Simulation summary

PdCu2Ag (#65); r2SCAN meta-GGA; electric field gradient V_zz at Pd -3.18 ×10²¹ V/m²; asymmetry parameter of the electric field gradient at Pd 0.76; magnitude of the Pd quadrupole coupling constant 50.8 MHz; highest pure quadrupole resonance frequency of palladium 14.0 MHz; electric field gradient V_zz at Cu -1.55 ×10²¹ V/m²; asymmetry parameter of the electric field gradient at Cu 0.75
barium nickelate (#186), W incorporated on the Ni sublattice, on 1 of 6 sublattice sites; HSE06 hybrid DFT; calculated width of the largest electronic gap close to E_F 2.431 eV; calculated gap between the highest occupied and lowest unoccupied levels 2.431 eV; total spin moment per cell 2 μB; maximum atom-resolved spin moment 1.622 μB
Sr2HgIn3 (Cm); r2SCAN meta-GGA; mean E_vac for a set of vacancies 1.05 eV
Y3AuGa3Ge2 (#189); r2SCAN meta-GGA; R(450 nm) 60 %; R(550 nm) 52 %; R(633 nm) 52 %; R(650 nm) 52 %
HfW3C2As2 (#156); MACE-MPA-0 (machine-learned potential); lowest zone-centre optic mode frequency (negative when imaginary) 51.55 cm^-1
CrV2O6 (P42/mnm); r2SCAN+U; shear modulus μ 107 GPa; elastic modulus 277 GPa; Poisson's coefficient ν 0.29; crystal density 4.72 g/cc; bulk modulus under hydrostatic loading 214 GPa; A^U 2.5
melt-quenched amorphous IGTO (Sn:In:Ga = 58:24:18); r2SCAN+rVV10 (remark: a learned potential made the glass); Cahill-Pohl minimum thermal conductivity at room temperature 0.94 W m-1 K-1; high-temperature limit of the Cahill-Pohl minimum thermal conductivity 1.1 W m-1 K-1; longitudinal elastic wave speed 5.10 km s⁻¹; transverse sound velocity 2.63 km s⁻¹
NaNp2F9 (#62); r2SCAN+U; first-neighbor distance r(Np–F) 2.25 angstrom; first-neighbor distance r(Na–F) 2.39 angstrom